At the r²SCAN level, Cs3Na(CN)2 in P-3m1, trigonal shows a unit cell volume of 324.5 Å³ and a number of atoms in the cell of 8.